[r2SCAN+U] Mn2WO5 [Pbca]: volume per atom = 13 Å3/atom
[r2SCAN+rVV10] GeKSe3Y [P2_1/m]: energy above the convex hull = 34 meV atom⁻¹, cohesive energy per atom = 4.32 eV atom⁻¹, density = 4.17 g/cm³
[r2SCAN+rVV10] Cl6Li2Te [P-31m]: electron effective mass m* = 1.60 m_e
[r2SCAN+U] Ba2YFeO5 [Cmc21]: largest sphere-integrated spin magnetic moment = 3.66 μB, stabilization energy of the best altermagnetic state over the best competing magnetic state = -82 meV per magnetic atom
[r²SCAN] CuPdScZn [F-43m]: color coordinate L* = 71, CIE a* = 34, CIELAB yellow-blue coordinate b* = 9, metric chroma C*ab = 35
[r2SCAN with HSE06 band edges] Ba2MoO6Zn [Fm-3m], zinc antisite on the barium site (ZnBa): ZPL position for electron capture by a center of charge +1 = 2.67 eV, reorganization energy for electron capture by the q = +1 defect = 0.63 eV, average vibrational quantum for electron capture by a centre of charge +1 = 62 meV, lower limit of the Huang-Rhys parameter for electron capture at q = +1 = 10.2, classical nonradiative multiphonon (NMP) barrier for electron capture in charge state +1 = 1.65 eV, peak emission energy Eem for electron capture at charge +1 (if radiative) = 2.04 eV
[HSE] zinc blende AsGa, carbon substituting for arsenic paired with copper substituting for gallium (CAs–CuGa): pairing energy for C_{As}^{-1} + Cu_{Ga}^{0} ⇌ (C_{As}-Cu_{Ga})^{-1} (positive = bound) = -0.38 eV, pairing energy for C_{As}^{-1} + Cu_{Ga}^{-1} ⇌ (C_{As}-Cu_{Ga})^{-2} (positive = bound) = -0.55 eV, pairing energy for C_{As}^{-1} + Cu_{Ga}^{-2} ⇌ (C_{As}-Cu_{Ga})^{-3} (positive = bound) = -0.87 eV
[LDA] AlBN2 [P-4m2], biaxially strained by +0.75% in the (110) plane: volume per atom = 8 Å3/atom